First-principles data

Q: What does r2SCAN give for Ti4W2Al3C3 (No. 15)?
A: The density of states at the Fermi level with spin-orbit coupling is 0.32 per eV per atom and the SOC-corrected cohesive energy is 6.25 eV atom⁻¹.